When LTT Nd2NiO4 is calculated with r²SCAN+U, the bulk over shear modulus is 2.82, the longitudinal sound speed is 5.41 km/s, the transverse sound speed is 2.66 km/s, the mean sound speed is 2.98 km/s, the Debye temperature is 376 K and the minimum lattice thermal conductivity is 1.1 W/(m K).
We ran r²SCAN+rVV10 with HSE06 band edges on a cubic BaMoO3 (111) contact to trigonal Ho2O2Se (0001) (remark: this method failed a lab check: a barrier's change between two metals on one substrate; 4f levels left out) and found that its electron barrier is 1.20 eV and its hole barrier is 1.76 eV.
When trigonal MgZrTeO6 [P-31c] (at 300 K) is calculated with DFT (r2SCAN), the frequency below which heat is carried (50%) is 75 cm-1 and the frequency below which heat is carried (90%) is 249 cm-1.
When rhombohedral Ag14Sb12O37 [R3] is calculated with DFT (LDA), the energy of formation is -1.11 eV/atom.
We ran r²SCAN+rVV10 on C22H19CuN3O5S [P1] and found that its energy of formation is -0.19 eV/atom.
When monoclinic Y3CmS6 [P21/m] is calculated with r²SCAN shifted to the HSE06 gap, the refractive index at long wavelengths is 2.51, the electronic permittivity is 6.30, the refractive index at 589 nm is 2.69, the birefringence at long wavelengths is 0.027, the birefringence at 589 nm is 0.033 and the onset of direct absorption at 1 per μm is 2.55 eV.
When substitutional B on the C site (site 6 of 7) in monoclinic Hf3Ta4C7 [Cm] (1 in 21) is calculated with DFT-PBEsol, the substitution energy is 0.53 eV.
We ran r²SCAN+rVV10 on F-43m InAs(110) on Pnma BaCu2Se2(001) and found that its work of separation is 0.942 J/m², its shortest distance across is 2.28 Å and its interface dipole is -0.251 eV.
We ran r²SCAN + SOC on monoclinic SrSnS2 [Cm] (remark: The undoped crystal's own electrons and holes change the coefficient by 10 μV/K or more up to 10¹⁸ per cm³ at 900 K, and the second set's often at heavier doping and lower temperature too. Those values hang on the gap, and on giving electrons and holes the same relaxation time. r2SCAN usually makes a gap too narrow. HSE06 gives these bands a gap of 0.82 eV) and found that its undoped Seebeck coefficient (600 K) is -6 μV/K and its undoped Seebeck coefficient (900 K) is -17 μV/K.
We ran HSEsol on orthorhombic CrAu5 [Cmmm] (-0.75% biaxial strain in the (001) plane) and found that its density of states within about 0.4 eV of the Fermi level is 0.212 states/eV per atom, its largest spin moment on one atom is 4.068 μB, its energy relative to the unstrained cell is 0.833 meV/atom and its mean in-plane stress, positive in tension is -1.068 GPa.
When hexagonal Hf5Zr3Ti [P63/mcm] is calculated with DFT (r2SCAN), the calculated band gap is 0.00 eV.
We ran DFT-PBEsol on AgIn2PSe2 [I-4m2] and found that its volume is 26.7 Å³/atom.
When rhombohedral K8I3BrCl4 [R-3m] is calculated with r²SCAN+rVV10, the quadrupole coupling size (Br) is 25.8 MHz and the highest NQR line (Br) is 12.9 MHz.
When RbLiSnSe3 [P21/m] is calculated with r²SCAN+rVV10 shifted to the HSE06 gap, the calculated onset above band gap is 0.34 eV, the onset of direct absorption at 10 per μm is 2.47 eV, the direct absorption at 589 nm is 4.3 per μm and the efficiency of an ideal solar cell 0.5 μm thick by direct absorption is 23.6 %.
When rhombohedral Ho2Fe17C3 [R-3m] is calculated with DFT (r2SCAN) (remark: metallic, and in good metals electrons carry most of the heat), the bulk over shear modulus is 1.88, the longitudinal sound speed is 5.75 km/s, the transverse sound speed is 3.21 km/s, the mean sound speed is 3.57 km/s, the Debye temperature is 459 K and the minimum lattice thermal conductivity is 1.3 W/(m K).
When AgGe2AsSe6 [C2/c] is calculated with r²SCAN+rVV10, the rms displacement at 298 K (As, a) is 0.131 Å, the rms displacement at 298 K (As, b) is 0.119 Å, the rms displacement at 298 K (As, c) is 0.146 Å, the rms displacement at 298 K (Se, a) is 0.119 Å, the rms displacement at 298 K (Se, b) is 0.151 Å and the rms displacement at 298 K (Se, c) is 0.132 Å.